Simulation summary

Cr3Fe2Si2 (#160) by r2SCAN -> σ_abs/V for a small spherical nanoparticle in water at λ = 400–700 nm 8.5 μm²/μm³, σ_abs/V for a small spherical nanoparticle in water at λ = 700–1350 nm 2.4 μm²/μm³
ScNi5P (#123) by r2SCAN -> σ_abs/V for a small spherical nanoparticle in water at λ = 400–700 nm 14 μm²/μm³, σ_abs/V for a small spherical nanoparticle in water at λ = 700–1350 nm 3.0 μm²/μm³
BaCu2Ge2 (#129) by r2SCAN -> σ_abs/V for a small spherical nanoparticle in water at λ = 400–700 nm 24 μm²/μm³, σ_abs/V for a small spherical nanoparticle in water at λ = 700–1350 nm 6.3 μm²/μm³
NiPt2Au (#99) by r2SCAN -> σ_abs/V for a small spherical nanoparticle in water at λ = 400–700 nm 16 μm²/μm³, σ_abs/V for a small spherical nanoparticle in water at λ = 700–1350 nm 2.9 μm²/μm³
W5Cr (Cmmm) by r2SCAN -> σ_abs/V for a small spherical nanoparticle in water at λ = 400–700 nm 10 μm²/μm³, σ_abs/V for a small spherical nanoparticle in water at λ = 700–1350 nm 4.5 μm²/μm³
Sr3Co2O7 (I4/mmm) by r2SCAN+U -> σ_abs/V for a small spherical nanoparticle in water at λ = 400–700 nm 36 μm²/μm³, σ_abs/V for a small spherical nanoparticle in water at λ = 700–1350 nm 9.0 μm²/μm³
Sr2CaPt7Al2 (R-3m) by r2SCAN -> σ_abs/V for a small spherical nanoparticle in water at λ = 400–700 nm 19 μm²/μm³, σ_abs/V for a small spherical nanoparticle in water at λ = 700–1350 nm 4.6 μm²/μm³
CaGa2Ge2 (#164) by r2SCAN -> σ_abs/V for a small spherical nanoparticle in water at λ = 400–700 nm 6.8 μm²/μm³, σ_abs/V for a small spherical nanoparticle in water at λ = 700–1350 nm 1.6 μm²/μm³
CaRu2C2 (Fddd) by r2SCAN -> σ_abs/V for a small spherical nanoparticle in water at λ = 400–700 nm 12 μm²/μm³, σ_abs/V for a small spherical nanoparticle in water at λ = 700–1350 nm 4.8 μm²/μm³
Rh4AuIn5 (#123) by r2SCAN -> σ_abs/V for a small spherical nanoparticle in water at λ = 400–700 nm 21 μm²/μm³, σ_abs/V for a small spherical nanoparticle in water at λ = 700–1350 nm 6.4 μm²/μm³
Y2Mg3Ru2 (#12) by r2SCAN -> σ_abs/V for a small spherical nanoparticle in water at λ = 400–700 nm 16 μm²/μm³, σ_abs/V for a small spherical nanoparticle in water at λ = 700–1350 nm 4.8 μm²/μm³
In15Sn4Bi (#123) by r2SCAN -> σ_abs/V for a small spherical nanoparticle in water at λ = 400–700 nm 4.8 μm²/μm³, σ_abs/V for a small spherical nanoparticle in water at λ = 700–1350 nm 1.2 μm²/μm³
Sc3Hf4NbN8 (#166) by r2SCAN -> σ_abs/V for a small spherical nanoparticle in water at λ = 400–700 nm 50 μm²/μm³, σ_abs/V for a small spherical nanoparticle in water at λ = 700–1350 nm 2.4 μm²/μm³
V3Rh (#71) by r2SCAN -> σ_abs/V for a small spherical nanoparticle in water at λ = 400–700 nm 9.9 μm²/μm³, σ_abs/V for a small spherical nanoparticle in water at λ = 700–1350 nm 3.0 μm²/μm³
Sr2Ru2Si2C (#12) by r2SCAN -> σ_abs/V for a small spherical nanoparticle in water at λ = 400–700 nm 16 μm²/μm³, σ_abs/V for a small spherical nanoparticle in water at λ = 700–1350 nm 8.0 μm²/μm³
Nb4Mo3Ir (#47) by r2SCAN -> σ_abs/V for a small spherical nanoparticle in water at λ = 400–700 nm 11 μm²/μm³, σ_abs/V for a small spherical nanoparticle in water at λ = 700–1350 nm 2.8 μm²/μm³
SrMg4AgZn2 (#166) by r2SCAN -> σ_abs/V for a small spherical nanoparticle in water at λ = 400–700 nm 14 μm²/μm³, σ_abs/V for a small spherical nanoparticle in water at λ = 700–1350 nm 3.4 μm²/μm³
La7Sn3C2 (#65) by r2SCAN -> σ_abs/V for a small spherical nanoparticle in water at λ = 400–700 nm 15 μm²/μm³, σ_abs/V for a small spherical nanoparticle in water at λ = 700–1350 nm 5.5 μm²/μm³
SrCa2PdN (P4/mmm) by r2SCAN -> σ_abs/V for a small spherical nanoparticle in water at λ = 400–700 nm 18 μm²/μm³, σ_abs/V for a small spherical nanoparticle in water at λ = 700–1350 nm 14 μm²/μm³
AuSnIrSe3 (Cmcm) by r2SCAN -> σ_abs/V for a small spherical nanoparticle in water at λ = 400–700 nm 12 μm²/μm³, σ_abs/V for a small spherical nanoparticle in water at λ = 700–1350 nm 3.7 μm²/μm³
Sc4Ru3Al (#123) by r2SCAN -> σ_abs/V for a small spherical nanoparticle in water at λ = 400–700 nm 14 μm²/μm³, σ_abs/V for a small spherical nanoparticle in water at λ = 700–1350 nm 7.0 μm²/μm³
YGeBi (#63) by r2SCAN+rVV10 -> σ_abs/V for a small spherical nanoparticle in water at λ = 400–700 nm 15 μm²/μm³, σ_abs/V for a small spherical nanoparticle in water at λ = 700–1350 nm 4.2 μm²/μm³
PaCo2Ir (#123) by r2SCAN -> σ_abs/V for a small spherical nanoparticle in water at λ = 400–700 nm 7.1 μm²/μm³, σ_abs/V for a small spherical nanoparticle in water at λ = 700–1350 nm 4.5 μm²/μm³
Cu3Au2Al2 (#12) by r2SCAN -> σ_abs/V for a small spherical nanoparticle in water at λ = 400–700 nm 18 μm²/μm³, σ_abs/V for a small spherical nanoparticle in water at λ = 700–1350 nm 3.6 μm²/μm³
Cu8SnS8 (P-4m2) by r2SCAN -> σ_abs/V for a small spherical nanoparticle in water at λ = 400–700 nm 13 μm²/μm³, σ_abs/V for a small spherical nanoparticle in water at λ = 700–1350 nm 27 μm²/μm³
Ba2Ga3Al4Sn (#115) by r2SCAN -> σ_abs/V for a small spherical nanoparticle in water at λ = 400–700 nm 11 μm²/μm³, σ_abs/V for a small spherical nanoparticle in water at λ = 700–1350 nm 4.3 μm²/μm³
La2Pt4AgGe3 (P-4m2) by r2SCAN -> σ_abs/V for a small spherical nanoparticle in water at λ = 400–700 nm 18 μm²/μm³, σ_abs/V for a small spherical nanoparticle in water at λ = 700–1350 nm 7.5 μm²/μm³
Nb2VIr9 (P4/mmm) by r2SCAN -> σ_abs/V for a small spherical nanoparticle in water at λ = 400–700 nm 6.3 μm²/μm³, σ_abs/V for a small spherical nanoparticle in water at λ = 700–1350 nm 2.5 μm²/μm³
Ca2Rh4CuAs3 (#115) by r2SCAN -> σ_abs/V for a small spherical nanoparticle in water at λ = 400–700 nm 20 μm²/μm³, σ_abs/V for a small spherical nanoparticle in water at λ = 700–1350 nm 5.7 μm²/μm³
Sc6C2OS3 (#12) by r2SCAN -> σ_abs/V for a small spherical nanoparticle in water at λ = 400–700 nm 11 μm²/μm³, σ_abs/V for a small spherical nanoparticle in water at λ = 700–1350 nm 19 μm²/μm³
Hf3NbRh2 (#123) by r2SCAN -> σ_abs/V for a small spherical nanoparticle in water at λ = 400–700 nm 18 μm²/μm³, σ_abs/V for a small spherical nanoparticle in water at λ = 700–1350 nm 3.8 μm²/μm³
Y2Ni2Zn (#15) by r2SCAN -> σ_abs/V for a small spherical nanoparticle in water at λ = 400–700 nm 17 μm²/μm³, σ_abs/V for a small spherical nanoparticle in water at λ = 700–1350 nm 5.0 μm²/μm³